Formula	Symmetry	Case	Method	net spin moment [Bohr magnetons per atom]
rhombohedral OsNa₂Cl₆	R-3	-0.5% biaxial strain parallel to (0001)	HSE12s	0.22
SrFeTeO6	C2	-	r2SCAN+U	0.44
tetragonal MoTiGd₂O₈	I-4	-	DFT-r2SCAN	0.00
tetragonal FeCaO₂	P4/mmm	keeping the CaCuO₂ lattice	DFT-r2SCAN	0.87
NaLaAuBi	F-43m	-	r2SCAN+rVV10	0.00
monoclinic Pd₂Co(100) slab	C2/m	19.4 Å thick film	DFT-r2SCAN	0.92
Y2NiIr	P21/m	-	DFT-r2SCAN	0.00
tetragonal Al₂Ir₂CoMnTi₂	P-4m2	-	DFT-r2SCAN	0.21
monoclinic Ga₃Co₆Fe	P2₁/m	-3% [100] uniaxial strain	DFT-r2SCAN	1.12
tetragonal SnUTe	P4/nmm	-	r2SCAN+rVV10	0.00
monoclinic GaInMo₂O₆	Pm	-	rev-vdW-DF2+U	0.40
tetragonal IrRhV₂	P4/mmm	-	DFT-r2SCAN	0.00
tetragonal Pt₅ScSi	P4/mmm	-	DFT-r2SCAN	0.00
orthorhombic NbTa₃C₄	Cmmm	-	DFT-r2SCAN	0.00
HfW15C16	Fmm2	-	DFT-r2SCAN	0.00
orthorhombic GaAuSr	Pnma	-	DFT-r2SCAN	0.00